First-principles data

According to TASK, BaRuGeO6 (P312) has a net magnetic moment μ of 0.22 μB/atom. At the r2SCAN+U level, SrCr2F6 (C2/m) shows a net magnetic moment μ of 0.00 μB/atom. At the DFT (r2SCAN) level, ReRu4Co3 (Cmm2) (at p = 1.5 GPa) shows a net magnetic moment μ of 0.46 μB/atom. At the DFT (r2SCAN) level, Sr2RhHfO6 (C2/m) shows a net magnetic moment μ of 0.10 μB/atom. According to r2SCAN0, Tl3F5 (Pnma) has a net magnetic moment μ of 0.00 μB/atom. At the r2SCAN+rVV10 level, Fr2PuO2Cl4 (C2/m) shows a net magnetic moment μ of 0.22 μB/atom. At the WC level, Li3GdAs2 (P-3m1) shows a net magnetic moment μ of 1.17 μB/atom. According to DFT (r2SCAN), Sm2Dy3Ga4 (P21/c) (remark: 4f moments left out) has a net magnetic moment μ of 0.00 μB/atom. According to DFT (r2SCAN), NiPt (P4/nmm) has a net magnetic moment μ of 0.52 μB/atom. Measurements on NiPt (disordered, Fm-3m) find a saturation moment per atom of 0.25 μB (disordered, vibrating sample magnetometer). At the r2SCAN+rVV10 level, EuYbInS4 (Pnma) shows a net magnetic moment μ of 0.86 μB/atom. According to r2SCAN+SOC, VIr (Pm-3m) has a net magnetic moment μ of 0.95 μB/atom. According to DFT (r2SCAN), Ba2CaBiO6 (R-3) has a net magnetic moment μ of 0.10 μB/atom. According to DFT (r2SCAN), Sr2CuRuO6 (Cm) has a net magnetic moment μ of 0.00 μB/atom. At the DFT (r2SCAN) level, Lu3Co2Si3 (Cmcm) shows a net magnetic moment μ of 0.00 μB/atom. At the r2SCAN+U level, Li4MnSi2O7 (Cc) shows a net magnetic moment μ of 0.36 μB/atom. According to r2SCAN+U, Mg2FeSbO6 (R3) has a net magnetic moment μ of 0.00 μB/atom. At the r2SCAN+U level, TiGeMoO6 (Pc) (remark: the magnetic order is undecided) shows a net magnetic moment μ of 0.22 μB/atom. According to DFT (r2SCAN), NbPdZn2 (P4/nmm) has a net magnetic moment μ of 0.00 μB/atom. According to r2SCAN+rVV10, TlBiSe2 (R-3m) has a net magnetic moment μ of 0.00 μB/atom. According to hybrid DFT (HSE06), MnO (Cmc21) (-1% biaxial strain in the (001) plane) has a net magnetic moment μ of 0.00 μB/atom. At the DFT (r2SCAN) level, BaMoFeP2 (I-4m2) shows a net magnetic moment μ of 0.49 μB/atom. At the r2SCAN+SOC level, MnAl (Pm-3m) ((111)-plane biaxial strain: +2%) shows a net magnetic moment μ of 1.68 μB/atom. At the PBEsol+SOC level, TiOsFeAl (F-43m) (+1.2% biaxial strain in the (001) plane) shows a net magnetic moment μ of 0.20 μB/atom. According to hybrid DFT (HSE06), Tm2Ti2O7 (Fd-3m) (remark: 4f moments left out) has a net magnetic moment μ of 0.00 μB/atom.